According to r²SCAN+U, Li4NiV3(PO4)4 (No. 6) has a Js of 0.041 T.

According to r²SCAN+U, perovskite NdTiO3 (100) (2 O termination above Nd, from the bulk band edges) (remark: 4f levels left out) has a VBM depth below vacuum of 3.3 eV.

At the r²SCAN level, Eu3Ta2N6 (No. 139) shows a position of the reflectivity dip of 700 nm and a minimum reflectance of the dip of 24 %.

According to r²SCAN, BeMoO3 (P21/c) has a cell volume per atom of 9 Å3/atom.